formula & symmetry & system & method & remark & result \\
\hline
full-Heusler Fe2GaV & - & (001) plane strained biaxially by -0.75% & WC & - & calculated electronic band gap 0.00 eV \\
CaGaIO6 & P-31c & - & r²SCAN & - & energy above the convex hull 0.0 meV per atom; E_coh 4.19 eV per atom; mass density 4.87 g/cm³; SOC-corrected formation energy -1.597 eV per atom \\
K2CaTa2O7 & I4/mmm, no. 139 & - & r2SCAN+SOC & - & spin splitting ΔE_VB 0.00 meV; linear-in-k valence-band spin-splitting parameter 0.00 eV Å; spin splitting of the conduction band 0.00 meV; CB spin-splitting coefficient α 0.00 eV Å \\
FrPbF3 & R3c, no. 161 & - & r2SCAN shifted to the HSE06 gap & - & direct-transition absorption onset at α = 1 × 10⁴ cm⁻¹ 4.47 eV; calculated onset–gap separation (E_onset − E_gap) 0.01 eV; direct-transition absorption onset at α = 10 × 10⁴ cm⁻¹ 5.10 eV; direct optical absorption coefficient α at λ = 589 nm 0.00 per μm; ideal solar cell efficiency for a 0.5 μm thick absorber with direct absorption only 0.0 % \\
Y2PdGe3 & Fmmm & - & r²SCAN & - & C_abs/V of a small sphere in water (400–700 nm) 13 μm²/μm³; C_abs/V of a small sphere in water (700–1350 nm) 4.9 μm²/μm³ \\
Ba2GeTe4(010) surface & P2_1/m, no. 11 & - & r²SCAN & - & surface energy 0.24 J/m^2 \\
tetragonal PrVO4 & I4_1/amd, no. 141 & absolute temperature 300 K & r²SCAN & - & lattice thermal conductivity κ_L 9.3 W m-1 K-1; lattice thermal conductivity without isotope scattering 9.4 W m-1 K-1; phonon thermal conductivity κ_ph in grains of size 100 nm 6.1 W m-1 K-1; thermal diffusivity due to phonons 4.5 mm²/s; constant-volume heat capacity 2.09 MJ/(m³ K); specific-heat-weighted anharmonic phonon linewidth in percent of frequency 2.0 \\
I4/mmm Nd2O2Te(101)/Cmcm CaSO4(100) heterostructure & - & - & r2SCAN+rVV10 with HSE06 band edges & 4f levels left out & hole barrier from Nd2O2Te into CaSO4 4.77 eV; electron barrier from CaSO4 into Nd2O2Te -1.27 eV \\
Li8PtO6 & R-3, no. 148 & holes & r2SCAN+SOC & The holes are so heavy that they may hop rather than move in bands, which the calculation assumes & Seebeck coefficient S at T = 600 K and doping concentration 1e+18 cm⁻³ 824 uV/K; Seebeck coefficient S at T = 600 K and doping concentration 1e+19 cm⁻³ 625 uV/K; Seebeck coefficient S at T = 600 K and doping concentration 1e+20 cm⁻³ 426 uV/K; Seebeck coefficient S at T = 600 K and doping concentration 1e+21 cm⁻³ 225 uV/K \\
tuite (Ca3(PO4)2) & - & hole trapped by its own lattice distortion & r²SCAN & - & polaron self-trapping energy 0.99 eV; E_t − E_v 2.54 eV; lattice deformation energy 1.55 eV \\
MoSi2-type Zr2Pd & I4/mmm & - & GGA-PBEsol & - & wavenumber of the lowest-lying optical phonon at the Brillouin zone centre (negative if imaginary) 120.8 cm^-1 \\
Be2SSe & P-4m2, no. 115 & under 4 GPa & r²SCAN & - & length of lattice vector a 3.502 Å; length of lattice vector c 4.947 Å; mass density 3.533 g/cm³; mean distance to the closest neighbouring atom 2.125 Å; min. Be–1NN distance 2.105 Å; longest Be–neighbour distance in the first coordination sphere 2.184 Å \\
CaAl2O4 & P21/c & O vacancy, site 4e at 0.49 0.66 0.56, in the growth that favours it most & r2SCAN with HSE06 band edges & further charges may be stable & formation energy with the Fermi level at midgap -0.43 eV \\
HoAsO4 & I41/amd & Si on As's site & HSE06 & further charges may be stable; 4f levels left out & transition level ε(−/0) measured from the VBM 1.20 eV; transition level ε(−/0) measured down from the CBM 4.87 eV \\
Mg30ZnCrO32 & P4/mmm & - & r2SCAN+U & the magnetic order is undecided & magnetization M 0.06 μB/atom \\
MgNiO2 & I4/mmm & - & HSE06 & - & calculated smallest direct gap 4.79 eV; mass density 5.22 g/cm³; E_compound − E_competing phases 6 meV per atom \\
YRh6Ge3Si & P-6m2, no. 187 & - & r²SCAN & - & shortest Rh–Si bond length 2.43 Å; shortest Rh–Ge bond length 2.45 Å; shortest Y–Ge bond length 3.08 Å \\
GeSi7 & P-43m & Ge vacancy & r2SCAN with HSE06 band edges & - & 300 K emission peak width (FWHM) for capture of a VBM hole by the -1 charge state 0.21 eV \\
Co3In2S2 & R-3m & - & r²SCAN & - & temperature derivative of thermal pressure in the a direction at 300 K 3.4 MPa/K; b-axis thermal pressure coefficient at 300 K 3.4 MPa/K; thermal pressure slope ∂P_th/∂T along c at 300 K 4.5 MPa/K \\
Ga7Ge21Te29.5S42.5 glass (at.%) & - & - & HSE06 & a learned potential made the glass & calculated electronic band gap ignoring tail states 1.885 eV \\
InAlN2 & Pmc2_1, no. 26 & C_N, position 2a, x/a = 0, y/b = 0.19, z/c = 0.59 & r2SCAN with HSE06 band edges & - & transition level ε(−/0) measured from the VBM 1.22 eV; transition level ε(−/0) measured down from the CBM 1.29 eV \\
Th3P4-type La3Te4 & - & - & HSEsol & - & E_f -1.85 eV per atom \\
Sb4O5Br2 & P2_1/c, no. 14 & - & r2SCAN+rVV10 & - & mass density 5.34 g/cm³; E_compound − E_competing phases -7 meV per atom; E_coh 3.88 eV per atom \\
calciborite (CaB2O4) & - & - & r²SCAN & - & band-gap shift per unit pressure 52.0 meV/GPa; calculated hydrostatic deformation potential of the gap (dE_g/dlnV) -5.75 eV; bulk modulus (K) 111 GPa \\